First-principles data

LaMoO4F (space group C2/m, no. 12) / r²SCAN / Mo quadrupolar coupling constant C_Q (absolute value) 3.69 MHz / highest Mo NQR frequency 1.07 MHz / V_zz(F) 1.87 ×10²¹ V/m² / EFG asymmetry parameter η at the F site 0.91
ScTiAl6 (space group P4/mmm, no. 123) / r²SCAN / Ti quadrupolar coupling constant C_Q (absolute value) 5.02 MHz / highest Ti NQR frequency 1.08 MHz
Tl2CdBr2F2 (space group I4/mmm, no. 139) / r2SCAN+rVV10 / Br quadrupolar coupling constant C_Q (absolute value) 102 MHz / highest Br NQR frequency 50.8 MHz / V_zz(F) 7.48 ×10²¹ V/m² / EFG asymmetry parameter η at the F site 0.18
Pd2InGa (space group P4/mmm) / r²SCAN / In quadrupolar coupling constant C_Q (absolute value) 64.9 MHz / highest In NQR frequency 10.8 MHz / V_zz(Ga) 1.03 ×10²¹ V/m² / EFG asymmetry parameter η at the Ga site 0.00 / Ga quadrupolar coupling constant C_Q (absolute value) 4.25 MHz / highest Ga NQR frequency 2.13 MHz
Rb2UBr2Cl4 (space group C2/m, no. 12) / r2SCAN+U / Br quadrupolar coupling constant C_Q (absolute value) 43.6 MHz / highest Br NQR frequency 21.8 MHz / V_zz(Cl) 2.31 ×10²¹ V/m² / EFG asymmetry parameter η at the Cl site 0.07 / Cl quadrupolar coupling constant C_Q (absolute value) 4.56 MHz / highest Cl NQR frequency 2.28 MHz
MnNi5Ge (space group P4/mmm, no. 123) / r²SCAN / Ge quadrupolar coupling constant C_Q (absolute value) 1.54 MHz / highest Ge NQR frequency 0.256 MHz
RbKB2Br8 (space group R-3, no. 148) / r2SCAN+rVV10 / K quadrupolar coupling constant C_Q (absolute value) 0.286 MHz / highest K NQR frequency 0.143 MHz / V_zz(B) -0.157 ×10²¹ V/m² / EFG asymmetry parameter η at the B site 0.00 / B quadrupolar coupling constant C_Q (absolute value) 0.154 MHz / highest B NQR frequency 0.077 MHz
CuGa2S4 (space group P-42m, no. 111) / r²SCAN / Ga quadrupolar coupling constant C_Q (absolute value) 0.986 MHz / highest Ga NQR frequency 0.548 MHz / V_zz(S) -6.97 ×10²¹ V/m² / EFG asymmetry parameter η at the S site 0.69 / S quadrupolar coupling constant C_Q (absolute value) 11.7 MHz / highest S NQR frequency 6.30 MHz
K2C4O2S2·2H2O (space group P21/c, no. 14) / r2SCAN+rVV10 / S quadrupolar coupling constant C_Q (absolute value) 27.4 MHz / highest S NQR frequency 15.2 MHz
LiInAlBr5 (space group C2/c) / r2SCAN+rVV10 / In quadrupolar coupling constant C_Q (absolute value) 160 MHz / highest In NQR frequency 26.4 MHz / V_zz(Al) -0.78 ×10²¹ V/m² / EFG asymmetry parameter η at the Al site 0.41 / Al quadrupolar coupling constant C_Q (absolute value) 2.77 MHz / highest Al NQR frequency 0.806 MHz
RbLiPdF6 (space group P312, no. 149) / r²SCAN / Li quadrupolar coupling constant C_Q (absolute value) 0.012 MHz / highest Li NQR frequency 0.006 MHz / V_zz(F) 21.2 ×10²¹ V/m² / EFG asymmetry parameter η at the F site 0.12
Na2VF5 (space group C2/c, no. 15) / r2SCAN+U / V quadrupolar coupling constant C_Q (absolute value) 7.73 MHz / highest V NQR frequency 1.65 MHz
Sr2CaPdPt8 (space group R-3m) / r²SCAN / Ca quadrupolar coupling constant C_Q (absolute value) 3.51 MHz / highest Ca NQR frequency 0.751 MHz / V_zz(Pd) -11.1 ×10²¹ V/m² / EFG asymmetry parameter η at the Pd site 0.00 / Pd quadrupolar coupling constant C_Q (absolute value) 177 MHz / highest Pd NQR frequency 53.2 MHz
Sc3MgHf2 (space group P4/mmm) / r²SCAN / Hf quadrupolar coupling constant C_Q (absolute value) 614 MHz / highest Hf NQR frequency 132 MHz
MnSbSe (space group P21/c) / r²SCAN / Sb quadrupolar coupling constant C_Q (absolute value) 608 MHz / highest Sb NQR frequency 181 MHz / V_zz(Se) 18.4 ×10²¹ V/m² / EFG asymmetry parameter η at the Se site 0.27
C16H17ClO (space group P-1, no. 2) / r2SCAN+rVV10 / Cl quadrupolar coupling constant C_Q (absolute value) 68.4 MHz / highest Cl NQR frequency 34.2 MHz
V5Ge3B (space group P63/mcm, no. 193) / r²SCAN / B quadrupolar coupling constant C_Q (absolute value) 0.631 MHz / highest B NQR frequency 0.315 MHz
BaMg6In2 (space group P4/mmm, no. 123) / r²SCAN / In quadrupolar coupling constant C_Q (absolute value) 136 MHz / highest In NQR frequency 22.7 MHz
ordered GaSb0.5P0.5 (space group I-42d, no. 122) / r²SCAN / Sb quadrupolar coupling constant C_Q (absolute value) 16.4 MHz / highest Sb NQR frequency 4.91 MHz / V_zz(P) 0.61 ×10²¹ V/m² / EFG asymmetry parameter η at the P site 0.00
MgPtZn (space group Imma, no. 74) / r²SCAN / Zn quadrupolar coupling constant C_Q (absolute value) 26.3 MHz / highest Zn NQR frequency 7.04 MHz
BaLaPt2 (space group P4/mmm) / r²SCAN / La quadrupolar coupling constant C_Q (absolute value) 30.6 MHz / highest La NQR frequency 6.55 MHz
Hf3Zr3CuSb2 (space group P-62m, no. 189) / r²SCAN / Zr quadrupolar coupling constant C_Q (absolute value) 26.0 MHz / highest Zr NQR frequency 7.06 MHz / V_zz(Cu) 0.17 ×10²¹ V/m² / EFG asymmetry parameter η at the Cu site 0.00 / Cu quadrupolar coupling constant C_Q (absolute value) 0.901 MHz / highest Cu NQR frequency 0.450 MHz
CaGaGe (space group Imm2, no. 44) / r²SCAN / Ge quadrupolar coupling constant C_Q (absolute value) 28.7 MHz / highest Ge NQR frequency 4.77 MHz
Zr4TiZn (space group Cmmm, no. 65) / r²SCAN / Zn quadrupolar coupling constant C_Q (absolute value) 4.12 MHz / highest Zn NQR frequency 1.23 MHz
CsRb2GaBi2 (space group Ibam) / r2SCAN+rVV10 / Rb quadrupolar coupling constant C_Q (absolute value) 17.5 MHz / highest Rb NQR frequency 8.97 MHz / V_zz(Ga) 0.72 ×10²¹ V/m² / EFG asymmetry parameter η at the Ga site 0.71 / Ga quadrupolar coupling constant C_Q (absolute value) 2.99 MHz / highest Ga NQR frequency 1.61 MHz
Na2CuF4 (space group P21/c, no. 14) / r2SCAN+U / Cu quadrupolar coupling constant C_Q (absolute value) 114 MHz / highest Cu NQR frequency 57.4 MHz
Pt2TaGa (space group P63/mmc, no. 194) / r²SCAN / Ga quadrupolar coupling constant C_Q (absolute value) 50.1 MHz / highest Ga NQR frequency 25.1 MHz
K7O2I2Cl (space group I4/mmm, no. 139) / r2SCAN+rVV10 / I quadrupolar coupling constant C_Q (absolute value) 8.89 MHz / highest I NQR frequency 2.67 MHz / V_zz(Cl) -0.79 ×10²¹ V/m² / EFG asymmetry parameter η at the Cl site 0.00 / Cl quadrupolar coupling constant C_Q (absolute value) 1.57 MHz / highest Cl NQR frequency 0.785 MHz
Zr3Pd3Al2 (space group P63/mcm) / r²SCAN / Pd quadrupolar coupling constant C_Q (absolute value) 30.0 MHz / highest Pd NQR frequency 8.51 MHz / V_zz(Al) 0.05 ×10²¹ V/m² / EFG asymmetry parameter η at the Al site 0.00 / Al quadrupolar coupling constant C_Q (absolute value) 0.180 MHz / highest Al NQR frequency 0.054 MHz
SrCaGe4 (space group Immm) / r²SCAN / Ca quadrupolar coupling constant C_Q (absolute value) 1.41 MHz / highest Ca NQR frequency 0.276 MHz / V_zz(Ge) 8.00 ×10²¹ V/m² / EFG asymmetry parameter η at the Ge site 0.46 / Ge quadrupolar coupling constant C_Q (absolute value) 37.9 MHz / highest Ge NQR frequency 6.21 MHz
ScPt2Al (space group Pmmm, no. 47) / r²SCAN / Al quadrupolar coupling constant C_Q (absolute value) 0.526 MHz / highest Al NQR frequency 0.144 MHz
C19H14N4OS (space group P-1) / r2SCAN+rVV10 / S quadrupolar coupling constant C_Q (absolute value) 37.8 MHz / highest S NQR frequency 20.9 MHz